Within DFT-PBE, fcc scandium dihydride is found to have a cell volume V of 108.0 Å³ and a number of formula units Z of 4. A15 Ti3Au was studied in B3LYP, where its unit cell volume equals 135.0 Å³ and its number of atoms in the cell equals 8. GaAl3O6 (R-3, no. 148) was studied in SevenNet-l3i5 (machine-learned potential), where its unit cell volume (hexagonal axes) equals 287.3 Å³ and its number of formula units Z equals 3. Within MACE-MPA-0 (machine-learned potential), SnPbTi2O6 (Amm2, no. 38) is found to have a unit cell volume (20 atoms) of 265.9 Å³. CuSiAsS (Pmn21, no. 31) was studied in DFT-HSE06, where its unit-cell volume equals 154.6 Å³ and its number of formula units Z equals 2. Within r2SCAN+rVV10, GaGeSiP (Pmn21, no. 31) is found to have a volume of the unit cell of 164.5 Å³ and a number of atoms in the cell of 8. Within rev-vdW-DF2, diyttrium carbide electride (R-3m, no. 166) is found to have a unit cell volume (hexagonal axes) of 202.7 Å³ and a number of formula units Z of 3. Zr3Al3C5 (P63/mmc, no. 194) was studied in DFT-r2SCAN, where its unit cell volume (Z = 2) equals 268.4 Å³ and its volume per atom equals 12.20 Å³. ordered Zr0.5Ti0.5O2 (P-4m2, no. 115) was studied in DFT-PBE, where its cell volume V equals 65.30 Å³, its number of atoms in the cell equals 6 and its volume per atom equals 10.88 Å³. Within PET-OMat-S (machine-learned potential), Ga2Al2N3P (P3m1) is found to have a cell volume of 104.7 Å³, a number of formula units Z of 1 and a volume per atom of 13.09 Å³. tin (Fm-3m, no. 225) was studied in PBE+D2, where its volume of the unit cell equals 118.0 Å³ and its number of atoms in the cell equals 4. Ca2LaYIn4Si4 (C2/m, no. 12) was studied in DFT-PBEsol, where its conventional cell volume (Z = 2) equals 573.4 Å³ and its volume per atom equals 23.89 Å³. Within r2SCAN+D3(BJ), HfTaCN (P3m1, no. 156) is found to have a volume of the conventional unit cell (Z = 1) of 45.10 Å³ and a volume per atom of 11.27 Å³. Ti5As3 (P63/mcm) was studied in DFT-r2SCAN, where its conventional cell volume (16 atoms) equals 253.8 Å³ and its volume per atom equals 15.86 Å³. BaCu2Al (R-3m, no. 166) was studied in DFT-PBEsol, where its unit-cell volume (hexagonal axes, 12 atoms) equals 266.9 Å³. Within MACE-MPA-0+D3(BJ) (machine-learned potential), scheelite lutetium niobate is found to have a unit cell volume (24 atoms) of 286.6 Å³. Within DFT-r2SCAN, La2Rh3CuGa4 (P-4m2, no. 115) is found to have a volume of the unit cell (10 atoms) of 187.7 Å³. Ni4Au (C2/m) was studied in PET-OMat-S (machine-learned potential), where its unit cell volume (10 atoms) equals 124.9 Å³ and its volume per atom equals 12.49 Å³. Within DFT-r2SCAN, CaHf2WO8 (Cmmm) is found to have a cell volume V (Z = 2) of 303.1 Å³. Within DFT-PBEsol, Al2InN3 (P-3m1, no. 164) is found to have a unit cell volume of 58.19 Å³, a number of atoms in the cell of 6 and a volume per atom of 9.698 Å³. Within DFT-PBEsol, HfNbCoSi2 (C2/m) is found to have a volume of the conventional unit cell (Z = 4) of 290.6 Å³ and a volume per atom of 14.53 Å³. PbSnSe2 (P4/mmm) was studied in DFT-r2SCAN, where its unit cell volume (4 atoms) equals 113.7 Å³ and its volume per atom equals 28.42 Å³. IrCo3Al4 (P4/mmm, no. 123) was studied in vdW-DF2, where its conventional cell volume (Z = 1) equals 104.0 Å³ and its volume per atom equals 13.00 Å³. Within CHGNet 0.3.0 (machine-learned potential), gallium-I (remark: doubtful: it relaxed to a cell whose proportions differ from the given one's by over 8%) is found to have a conventional cell volume (8 atoms) of 165.0 Å³. Within SevenNet-0 (machine-learned potential), Ru2PtAgAl4 (R-3m) is found to have a volume of the unit cell (hexagonal axes, 24 atoms) of 343.2 Å³ and a volume per atom of 14.30 Å³. Sr6Os2ON6 (R-3) was studied in DFT-r2SCAN, where its volume of the unit cell (hexagonal axes) equals 830.2 Å³ and its number of formula units Z equals 3. Within DFT-PBEsol, ordered Cs0.5K0.5ZnSb0.5P0.5 (C2/m, no. 12) is found to have a unit cell volume (24 atoms) of 700.3 Å³. ordered Al0.75Ga0.25N (P-43m, no. 215) was studied in DFT-PBEsol, where its cell volume V (8 atoms) equals 85.57 Å³. TiPd2Ag4 (C2/m) was studied in PET-OMat-S (machine-learned potential), where its unit cell volume (Z = 2) equals 233.4 Å³ and its volume per atom equals 16.67 Å³. Within PET-OMAD-S (machine-learned potential), HfZrW2Mo2 (Imm2, no. 44) is found to have a cell volume V of 214.2 Å³ and a number of formula units Z of 2. Sr16Sn7WO32 (P2/m) was studied in r2SCANh, where its unit cell volume (Z = 1) equals 823.8 Å³ and its volume per atom equals 14.71 Å³. thorium pyrophosphate (P-1, no. 2) was studied in DFT-r2SCAN, where its unit cell volume equals 1379 Å³, its number of atoms in the cell equals 80 and its volume per atom equals 17.24 Å³.